Calculated properties

Mg3Be2Se2Te3 [R3m] ((0001) plane strained biaxially by -2%) was studied in DFT-HSE06, where its strain normal to the (0001) plane equals 1.124 %.
Within DFT-r2SCAN, ordered Mg0.4Cd0.6S [R3m] ((0001) plane strained biaxially by -0.75%) is found to have a strain normal to the (0001) plane of 0.639 %.
Al2Bi2BaO7 [R32] ((0001) plane strained biaxially by -0.75%) was studied in DFT-HSE06, where its strain normal to the (0001) plane equals 0.479 %.
Pt2TaSSe5 [P3m1] ((0001) plane strained biaxially by +0.8%) was studied in r2SCAN+D3(BJ), where its strain normal to the (0001) plane equals -1.128 %.
Within DFT-HSE06, CaRhO6Br [P312] (+2.4% biaxial strain in the (0001) plane) is found to have a strain normal to the (0001) plane of -2.097 %.
BeCd2ZnTe4 [R3m] (+1% biaxial strain in the (0001) plane) was studied in DFT-HSE06, where its strain normal to the (0001) plane equals -0.622 %.
VHfTi2N4 [R3m] ((0001) plane strained biaxially by -3%) was studied in DFT-r2SCAN, where its strain normal to the (0001) plane equals 2.370 %.
Within r2SCAN+D3(BJ), Hf3SSe2Te3 [P3m1] ((0001) plane strained biaxially by -4.5%) is found to have a strain normal to the (0001) plane of 2.165 %.